Simulation summary

With EV93, we obtain for Bi$_4$CaSrO$_8$ (#8) a one-third of the trace of the high-frequency dielectric tensor of 4.777 and a zero-frequency electronic refractive index (directional average) of 2.186.
With DFT (PBEsol), we obtain for BiMg$_2$AsO$_6$ (#63) a one-third of the trace of the high-frequency dielectric tensor of 3.720 and a zero-frequency electronic refractive index (directional average) of 1.929.